DFT results

- Sr4ZnAu in P4/mmm: DFT (PBEsol) unit-cell volume 220.0 Å³, number of formula units Z 1
- AcPaO4 in P4/mmm: DFT (r2SCAN) volume of the unit cell (Z = 1) 88.38 Å³, volume per atom 14.73 Å³